Simulation summary

Within r²SCAN+U, a neutral v_Mn center in CaMn(CO3)2 (space group R-3, No. 148) (Mn-rich chemical potentials) is found to have a change in total magnetic moment of 3 μ_B. A neutral v_Hf center in HfZr3O8 (space group P-1, No. 2) (Hf-rich chemical potentials) was studied in r2SCAN, where its change in total magnetic moment equals 0.0 μ_B. A neutral O vacancy in CrPO4 (space group Imma) (site 16j at 0.22 0.14 0.56, O-rich) was studied in r²SCAN+U, where its change in total magnetic moment equals 0.0 μ_B. A neutral Cd vacancy in Cd2OS (space group I-42d) (Cd-rich) was studied in r2SCAN, where its change in total magnetic moment equals 0.0 μ_B. Within r²SCAN+U, a neutral Fe vacancy in Fe2O3 (space group Ia-3) (site 8a at 0 0 0, Fe-rich) is found to have a change in total magnetic moment of 2 μ_B. Within r²SCAN+U+rVV10, a neutral Va_Cl center in CdI2-type vanadous chloride (space group P-3m1, No. 164) (Cl-rich chemical potentials) is found to have a change in total magnetic moment of 1 μ_B. Within r2SCAN, a neutral v_C center in Al4C2SeS (space group I-4, No. 82) (2a site (0, 0, 0), C-rich conditions) is found to have a change in total magnetic moment of 0.0 μ_B. A neutral v_Ba center in β-dibarium titanate (Wyckoff 4e, x = 0.31, y = 0.16, z = 0.07, barium-rich growth conditions) was studied in r2SCAN, where its change in total magnetic moment equals 0.0 μ_B. A neutral v_Sn center in Ba3Sn2P4 (space group P21/c, No. 14) (Wyckoff 4e, x = 0.32, y = 0.74, z = 0.89, tin-rich growth conditions) was studied in r²SCAN+rVV10 (remark: ends as P on Sn's site beside a vacancy of P), where its change in total magnetic moment equals 0.0 μ_B. Within r²SCAN+U, a neutral v_Mn center in rhodonite (manganese(II) metasilicate) (space group P-1, No. 2) (Mn-rich chemical potentials, position 2i, (x, y, z) = (0.03, 0.12, 0.15)) is found to have a change in total magnetic moment of -5 μ_B. Within r²SCAN+U, a neutral v_O center in MnTe2O5 (space group Pbcn, No. 60) (Wyckoff 8d, x = 0.19, y = 0.21, z = 0.19, oxygen-rich growth) is found to have a change in total magnetic moment of 0.0 μ_B.